Simulation summary

According to r²SCAN+U, triclinic MgV₂O₂F₆ (space group #1) has a unit cell volume of 150.0 Å³ and a number of atoms in the cell of 11. According to r²SCAN, tetragonal LuPS (space group #129) has a cell volume V of 109.5 Å³ and a number of formula units Z of 2. According to BEEF-vdW, orthorhombic Pt₅Al (space group #65) has a cell volume (Z = 2) of 186.1 Å³. At the r²SCAN level, rhombohedral SnSiO₄ (space group #160) (remark: doubtful: the cells may differ in a second way, such as a distortion that only some of them made, so their differences needn't come from the stated change) shows a unit cell volume (hexagonal axes) of 1326 Å³ and a number of formula units Z of 12.